Cs2Ir5O10 [Amm2, no. 38] was studied in r2SCAN meta-GGA, where its volume of the unit cell (68 atoms) equals 1182 Å³.